Calculated properties

a-Ta₂O₅-SiO₂-GeO₂ (28.6 mol% SiO₂ and 12.7 mol% GeO₂, balance Ta₂O₅)
functional: r²SCAN+rVV10
remark: a learned potential made the glass
Cahill-Pohl minimum thermal conductivity at 300 K: 0.76 W/(m K)
Cahill-Pohl minimum thermal conductivity at high temperature: 0.82 W/(m K)
longitudinal speed of sound: 4.05 km/s
transverse speed of sound: 2.33 km/s

ZnCaF₄ [Cmc2₁, orthorhombic]
functional: r2SCAN
bulk over shear modulus: 3.08
longitudinal sound speed: 5.23 km/s
transverse sound speed: 2.49 km/s
mean sound speed: 2.80 km/s
Debye temperature: 356 K
minimum lattice thermal conductivity: 1.0 W/(m K)

Ga₂Si₂O₇ [P2₁/c, monoclinic]
functional: r2SCAN
electron Frohlich coupling: 1.84
electron polaron binding: 141 meV
electron polaron mass: 0.58 m_e
mean longitudinal polar phonon: 75 meV

NiIn [P6/mmm], on the lattice of CuIn
functional: PET-OMat-S (machine-learned potential)
remark: without LO-TO splitting
highest zone-center phonon frequency: 200 cm-1

Y₅Si₂O₁₂ [C2/m, monoclinic]
functional: MACE-MPA-0 (machine-learned potential)
lowest optical phonon at the zone centre (negative if imaginary): 99.60 cm⁻¹

zinc-blende boron phosphide, (110) slab, BP-terminated, with BP beneath, from the bulk band edges
functional: HSE06
surface electron affinity: 4.03 eV

Zn₂IrTi [F-43m, cubic], (110) slab, 8.6 Å film
functional: optB88-vdW
remark: doubtful: it includes the strain energy of another functional's geometry
surface energy: 1.63 J/m2

C₂H₁₀Ce₂F₁₀N₂ [C2/c, monoclinic], neutral V(F), site 8f at 0.18 0.18 1.0, F-rich
functional: r²SCAN+rVV10
unrelaxed formation energy: 3.34 eV

Ca8Sb5As [I-4]
functional: HSE06
calculated band gap: 0.00 eV

Sc2TiRu5Si2 [P4/mbm]
functional: r2SCAN
plasma frequency: 3.30 eV
rms Fermi velocity: 2.87 ×10⁵ m/s
resistivity times mean free path: 14.1 ×10⁻¹⁶ Ω m²
lowest plasma frequency: 2.78 eV
highest plasma frequency: 4.15 eV
resistivity times mean free path along best axis: 9.29 ×10⁻¹⁶ Ω m²

ReCeRa₂O₆ [Fm-3m, cubic]
functional: HSE06
calculated least direct gap: 1.26 eV

Y₄Si₂O₇S₃ [I4₁/amd, tetragonal], V(Si), in the growth that favours it most
functional: r²SCAN with HSE06 band edges
remark: further charges may be stable
formation energy with Fermi level in mid gap: 2.90 eV

AgK₅O₂Po [P4/mmm, tetragonal]
functional: AM05
mean electron effective mass: 0.43 m_e

Ca2NiIr2 [Immm]
functional: r2SCAN
resistivity times mean free path along worst axis: 155 ×10⁻¹⁶ Ω m²

ilmenite-type MnNiO₃
functional: r²SCAN+U
electron density of states mass: 12 m_e
effective density of conduction states at 300 K: 9.9e+20 per cm³
distance to the next conduction band of its spin: 0.06 eV
distance to the conduction bottom of the other spin: 0.69 eV
hole mass: 1.9 m_e
hole density of states mass: 7.2 m_e

CdCu₂SiS₄ [Pmn2₁, orthorhombic], Ni(Cu)
functional: HSE06
transition level above valence band (+1/0): 0.51 eV
transition level below conduction band (+1/0): 1.82 eV